First-principles data

According to HSE06, the complex formed by a substitutional Nb impurity at the Ti site and a substitutional Mg impurity at the Ti site in anatase (titanium dioxide) (remark: the host may rearrange around Mg_Ti–Nb_Ti(+2); the host may rearrange around Mg_Ti(+1)) has a binding energy (positive if they attract) (Mg_Ti(+1) + Nb_Ti(+1) → Mg_Ti–Nb_Ti(+2)) of 0.00 eV. At the HSE06 level, the complex formed by a substitutional Ca impurity at the Zr site and a substitutional Al impurity at the Zr site in monoclinic zirconia shows a binding energy (positive if they attract) (Fermi level at mid-gap) of 0.02 eV and a binding energy (positive if they attract) (Fermi level at the conduction band's bottom) of 0.02 eV. According to HSE06, the complex formed by the O self-interstitial and a substitutional Si impurity at the In site in c-indium oxide has a binding energy (positive if they attract) (Si_In(+1) + O_i(+2) → Si_In–O_i(+3)) of 0.25 eV, a binding energy (positive if they attract) (Si_In(+1) + O_i(+1) → Si_In–O_i(+2)) of 0.57 eV, a binding energy (positive if they attract) (Si_In(+1) + O_i(0) → Si_In–O_i(+1)) of 0.94 eV and a binding energy (positive if they attract) (Si_In(+1) + O_i(-2) → Si_In–O_i(-1)) of 1.42 eV. According to HSE06, the complex formed by a substitutional N impurity at the O site and a substitutional C impurity at the Si site in α-quartz silica in P3221 (remark: C_Si–N_O(+2) has rearranged away from the named sites) has a binding energy (positive if they attract) (Fermi level at the valence band's top) of 1.75 eV. At the HSE06 level, the complex formed by a Cr interstitial defect and a substitutional Ga atom in Si (silicon) shows a binding energy (positive if they attract) (Ga_Si(-1) + Cr_i(+1) + h⁺ → Ga_Si–Cr_i(+1)) of 0.86 eV and a binding energy (positive if they attract) (Ga_Si(-1) + Cr_i(+1) → Ga_Si–Cr_i(0)) of 0.60 eV. At the HSE06 level, the complex formed by a Cu interstitial defect and a substitutional S impurity at the O site in monoclinic hafnium oxide (remark: the host may rearrange around S_O–Cu_i(+8); S_O–Cu_i(+8) may not be converged; the host may rearrange around S_O(+6); S_O(+6) may not be converged; a level of S_O–Cu_i may be missing) shows a binding energy (positive if they attract) (S_O(+6) + Cu_i(+2) → S_O–Cu_i(+8)) of -2.25 eV. At the r²SCAN level, the complex formed by a substitutional S impurity at the O site and a substitutional C impurity at the O site in beta-gallium oxide in C2/m shows a binding energy (positive if they attract) (C_O(0) + S_O(0) → C_O–S_O(0)) of 1.32 eV. At the HSE06 level, the complex formed by a F interstitial defect and C on the Si site in 4H-silicon carbide (remark: C_Si–F_i can rearrange into a lower defect) shows a binding energy (positive if they attract) (Fermi level at the conduction band's bottom) of -0.20 eV. According to r²SCAN, Mg on B's site next to N on B's site in h-BN in P63/mmc (remark: Mg_B–N_B(-2) has rearranged away from the named sites; some electrons of Mg_B–N_B(-2) may be the host's own; the host may rearrange around Mg_B–N_B(-2); the host may rearrange around N_B(-1)) has a binding energy (positive if they attract) (Mg_B(-1) + N_B(-1) → Mg_B–N_B(-2)) of 0.68 eV. According to HSE06, In on Ga's site next to Mg on Ga's site in zinc-blende GaAs in F-43m has a binding energy (positive if they attract) (Fermi level at the valence band's top) of -0.01 eV, a binding energy (positive if they attract) (Fermi level at mid-gap) of -0.01 eV, a binding energy (positive if they attract) (Fermi level at the conduction band's bottom) of -0.01 eV and a binding energy (positive if they attract) (between neutral defects) of -0.01 eV. According to r²SCAN, F on N's site next to interstitial H in wurtzite GaN in P63mc has a binding energy (positive if they attract) (F_N(+2) + H_i(+1) → F_N–H_i(+3)) of -0.79 eV and a binding energy (positive if they attract) (F_N(0) + H_i(+1) → F_N–H_i(+1)) of 2.25 eV. According to r²SCAN, the complex formed by a Si vacancy and a Ge vacancy in zinc-blende Si0.5Ge0.5 (alloy in an ordered configuration) (remark: v_Ge–v_Si(0) can rearrange into a lower defect; v_Ge–v_Si can rearrange into a lower defect; v_Ge(0) can rearrange into a lower defect) has a binding energy (positive if they attract) (v_Ge(0) + v_Si(0) → v_Ge–v_Si(0)) of 1.84 eV.